| compound | symmetry | system | method | result |
|---|---|---|---|---|
| TiTa2 | I4/mmm | wavelength: 633, thickness: 10 | GGA-PBE | lowest of the three principal plasma energies 5.34 eV; spectral reflectance at 633 nm 50 %; plasmonic figure of merit −ε′/ε″ at 633 nm 0.27; lightness L* 72; color coordinate a* 5; CIELAB yellow-blue coordinate b* -3 |
| PdSeCl | P42/mmc | wavelength: 633, thickness: 10 | r²SCAN+rVV10, for the best-conducting or the mean polarisation | energy of the first plasmon for the polarisation of highest conductivity or averaged over polarisations 4.41 eV |